Compound	Symmetry	System	Functional	Remark	Result
CaIrZnAl	C2/m	-	r2SCAN	-	L* 78; CIELAB a* (+ red, − green) 0.00; b* 1; CIELAB chroma 1
La$_3$Pt$_2$Zn$_4$	C2/m	-	r2SCAN	-	La 5d partial density of states at the Fermi level per eV per La atom 1.01; La 4f partial density of states at the Fermi level per eV per La atom 0.13; Pt 5d partial density of states at the Fermi level per eV per Pt atom 0.15; Zn 3d partial density of states at the Fermi level per eV per Zn atom 0.007
KCd(NO$_2$)$_3$	R3	-	r2SCAN	-	K/G 2.74; longitudinal sound velocity v$_L$ 4.05 km/s; S-wave velocity V$_S$ 2.00 km/s; mean sound velocity v$_m$ 2.25 km/s; T$_D$ 280 K; κ$_{min}$ 0.78 W/m·K
Ca3TmSb3	Cc	-	r²SCAN+rVV10	-	average atomic basin volume of calcium from Bader analysis 15.0 Å3; average atomic basin volume of thulium from Bader analysis 18.2 Å3; average atomic basin volume of antimony from Bader analysis 46.4 Å3
MgZnSe$_2$	P3m1	Li$_\text{Mg}$ defect	r²SCAN+rVV10 with HSE06 band edges	further charges may be stable	full width at half maximum of the emission band at room temperature for electron capture at charge 0 0.40 eV
Fe$_7$Co	C2/m	-	r2SCAN	-	bulk resistivity times mean free path along the axis where the product is largest 10.6 ×10⁻¹⁶ Ω m²; charge-current spin polarization P$_j$ 59 %
MgHgTe2	R3m	(11-20) surface, ending in MgHgTe2 over MgHgTe2	r²SCAN+rVV10	-	displacement of surface magnesium atoms away from the middle of the slab -0.59 Å; displacement of surface mercury atoms away from the middle of the slab -0.61 Å
Ni6In2BiSb	P-6m2	neutral Sb-on-In antisite, 30-atom cell	PBEsol	-	electronic density of states near the Fermi level (within about 0.4 eV) 0.586 states/eV per atom
Nb$_2$GaC	R$\bar{3}$m	-	r2SCAN	-	λ at the reflectance dip 480 nm; reflectivity at the dip 48 %
CrSnRuO$_6$	P4$_2$nm	-	r²SCAN+U	-	volume per atom 10.9 Å³ per atom
CaPbO3	Pnma	-	r2SCAN	-	bulk modulus B$_0$ 130 GPa
O$_{60}$La$_{40}$ glass	-	Si$_\text{La}$ defect	HSE06	this method missed its lab check; a learned potential made the glass	σ[ε$_{vert}$(-1→0) − E$_{VBM}$] over sites 0.28 eV
AcGaSe3	C2/m	-	r²SCAN+rVV10	-	electron effective mass 0.57 m_e
Ca$_2$ScHfAs$_4$	P2/m	-	r2SCAN	-	volume per atom 23.0 Å³ per atom
Na3Y3US8	#166	-	r²SCAN shifted to the HSE06 gap	-	calculated optical absorption onset relative to E$_g$ 0.06 eV; threshold energy for direct absorption of 10 per micrometer 4.66 eV; direct absorption coefficient at 589 nm 0.00 per μm; theoretical maximum power conversion efficiency of a 0.5 μm thick solar cell from direct absorption 5.3 %
CaAl2SiO6	Cc	Al vacancy, site 4a at 0.01 0.41 0.52	r²SCAN with HSE06 band edges	-	full width at half maximum of the emission band at room temperature for electron capture at charge -2 0.74 eV